Simulation summary

[r2SCAN's bands fitted to HSE06's (with spin-orbit coupling)] PtS2 [P-3m1, no. 164]: SOC-included HSE06 gap of the input bands = 0.77 eV
[r²SCAN] CrB4 [Pnnm, no. 58], temperature: 300 K (remark: metallic, and in good metals electrons carry most of the heat; the lattice part leaves out scattering by electrons, so may be too high): electron thermal conductivity ke at room temperature (WF law) = 47 W/(m K), phonon thermal conductivity (κph) = 73 W/(m K), phonon thermal conductivity of the isotopically pure crystal = 81 W/(m K), lattice thermal conductivity of a polycrystal with 100 nm grains = 35 W/(m K), lattice heat diffusivity = 23 mm²/s, volumetric specific heat at constant volume = 3.13 MJ/(m³ K), mode-heat-capacity-weighted average anharmonic linewidth as a percentage of frequency = 0.27
[r2SCAN+D3(BJ)] Zr3TiSe2Te6 [P2/m], -1% biaxial strain in the (001) plane (remark: without LO-TO splitting): top zone-centre optical mode = 249 1/cm
[r2SCAN+SOC] Fe5Rh2Pt [I4/mmm, no. 139]: magnetocrystalline anisotropy coefficient = -1.17 MJ/m³, μ₀M_spin = 2.02 T
[PBEsol] Sr3PdAs4 [Immm]: mean atomic volume = 26.4 Å³ per atom
[r²SCAN] Ba2Pt4SnSb3 [P-4m2], 119Sn Mössbauer spectrum: Sn isomer shift δ (vs. CaSnO3 or SnO2) = 1.95 mm/s, Sn Mössbauer ΔEQ = 1.18 mm/s, Vzz(Sn) = -14.2 ×10²¹ V/m², tin electric field gradient (EFG) asymmetry parameter = 0.00
[r²SCAN] CaBe2As2 [P-3m1, no. 164], (10-12) facet, As-terminated, with Be beneath: specific surface energy = 0.70 J/m²
[r2SCAN+rVV10 shifted to the HSE06 gap] Ge8Se7S [P-1, no. 2]: static refractive index n(0) = 3.48, ion-clamped dielectric constant = 12.1, index of refraction at 589 nm = 4.44, optical birefringence (λ → ∞) = 0.069, birefringence at a wavelength of 589 nm = 0.412, direct absorption onset at α = 1 μm⁻¹ = 1.92 eV
[r²SCAN] Be4MnSe5 [I-4, no. 82]: effective hole mass parallel to the ab plane = 1.1 m0, effective mass of holes in the c direction = 1.5 m0
[r²SCAN] Ca2NiSn3 [Fmmm, no. 69]: width of the energy range where the principal components of Re ε differ in sign = 0.00 eV, avg. Im ε_inter for λ from 800 to 2500 nm = 18
[r²SCAN] Sc3Al [Pm-3m, no. 221]: μ_0M_s = 0.23 T, spin polarization P at the Fermi energy = 56 %
[r²SCAN] YMn9Si2 [I4_1/amd, no. 141]: E_f = -0.24 eV per atom
[r²SCAN] SrIr2Sn2 [P4/nmm, no. 129]: average net Bader charge per Sr atom = 1.44 e, average net Bader charge per Ir atom = -1.25 e, average net Bader charge per Sn atom = 0.53 e
[r²SCAN] Ta4Si [C2/m]: ρ_calc = 14.54 g/cm^3, signed distance to the hull of all other phases (positive above) = 83 meV atom⁻¹, crystal binding energy relative to isolated atoms = 7.60 eV per atom, Fermi-level density of states = 0.63 per eV per atom
[r²SCAN] Cu2InGaO4 [P-3m1, no. 164], temperature: 600 K: single-grain lattice thermal conductivity κl (a axis, 100 nm grain) = 3.4 W/(m K), lattice thermal conductivity κL of an individual 100 nm crystallite along the b axis = 3.4 W/(m K), grain-interior phonon thermal conductivity parallel to c at 100 nm grain size = 6.1 W/(m K)
[PBEsol] Ti4N [Cmmm, no. 65]: E_f = -0.84 eV per atom